{"compound": "Sr2Mg3O5", "space_group": "P-1", "method": "r2SCAN meta-GGA", "volume of the conventional unit cell (80 atoms) [Å³]": 1024}
{"compound": "Ga3BN3As", "space_group": "#156", "method": "r2SCAN meta-GGA", "cell volume (8 atoms) [Å³]": 103.3}
{"compound": "Pb4Mg2S3Se3", "space_group": "#12", "method": "MACE-MPA-0 (machine-learned potential)", "cell volume V [Å³]": 615.8, "number of atoms in the cell": 24}
{"compound": "elpasolite Rb2NaYbF6", "method": "r2SCAN meta-GGA", "conventional cell volume [Å³]": 674.8, "number of formula units Z": 4}
{"compound": "Ga2GeO5", "space_group": "#63", "method": "DFT (PBEsol)", "unit cell volume (32 atoms) [Å³]": 345.4}
{"compound": "BaPbTi2O6", "space_group": "Pmm2", "method": "SevenNet-0 (machine-learned potential)", "remark": "doubtful: it relaxed to a cell whose proportions differ from the given one's by over 8%", "conventional cell volume [Å³]": 141.3, "number of atoms in the cell": 10}
{"compound": "Zr11VO24", "space_group": "P1", "method": "r²SCAN+U", "cell volume [Å³]": 421.6, "number of atoms in the cell": 36}
{"compound": "Pd3Au3Ag3InSn5", "space_group": "R3", "method": "DFT (PBEsol)", "unit cell volume (hexagonal axes) [Å³]": 900.0, "number of atoms in the cell": 45, "volume per atom [Å³]": 20.00}
{"compound": "CaZn2Ga", "space_group": "#166", "method": "TM", "volume of the unit cell (hexagonal axes, 12 atoms) [Å³]": 240.2}
{"compound": "Zr2Mo2C3N", "space_group": "#166", "method": "SCAN+rVV10", "volume of the conventional unit cell (hexagonal axes) [Å³]": 274.9, "number of atoms in the cell": 24}
{"compound": "C2H6Hg", "space_group": "P21/c", "method": "HSE06+D3(BJ)", "unit cell volume [Å³]": 197.3, "number of formula units Z": 2}
{"compound": "ZrTa8Nb2", "space_group": "#12", "method": "r2SCAN meta-GGA", "unit-cell volume (22 atoms) [Å³]": 405.9}
{"compound": "Mg2GeSiAs4", "space_group": "#82", "method": "DFT (PBEsol)", "unit cell volume (16 atoms) [Å³]": 384.2}
{"compound": "Ba6O5(OH)2", "space_group": "#1", "method": "r2SCAN meta-GGA", "unit cell volume (15 atoms) [Å³]": 277.7}
{"compound": "GeTa2C2Sn", "space_group": "#156", "method": "MACE-MPA-0 (machine-learned potential)", "unit-cell volume (6 atoms) [Å³]": 101.0}
{"compound": "beta-Ga", "method": "DFT (PBEsol)", "cell volume V (4 atoms) [Å³]": 72.71}
{"compound": "Zr8ON6", "space_group": "#225", "method": "r2SCAN meta-GGA", "unit cell volume [Å³]": 770.4, "number of formula units Z": 4, "volume per atom [Å³]": 12.84}
{"compound": "RaPbCl6", "space_group": "#148", "method": "r2SCAN meta-GGA", "volume of the unit cell (hexagonal axes) [Å³]": 673.3, "number of atoms in the cell": 24}
{"compound": "Ti3SiO", "space_group": "Cmcm", "method": "r2SCAN meta-GGA", "unit cell volume (Z = 4) [Å³]": 259.1}
{"compound": "HfAgGa", "space_group": "#38", "method": "DFT (PBEsol)", "unit cell volume (Z = 2) [Å³]": 104.7}
{"compound": "K2Ag2TiS4", "space_group": "#21", "method": "HSE06 hybrid DFT", "unit-cell volume (18 atoms) [Å³]": 468.2, "volume per atom [Å³]": 26.01}
{"compound": "ScInO3", "space_group": "#161", "method": "PW91", "volume of the unit cell (hexagonal axes, 30 atoms) [Å³]": 380.2}
{"compound": "Y2Sc2InN5", "space_group": "#139", "method": "PET-MAD-S 1.6 (machine-learned potential)", "cell volume V (Z = 2) [Å³]": 260.7, "volume per atom [Å³]": 13.03}
{"compound": "Fe2PtNi9", "space_group": "#123", "method": "DFT (PBEsol)", "cell volume V [Å³]": 131.6, "number of formula units Z": 1}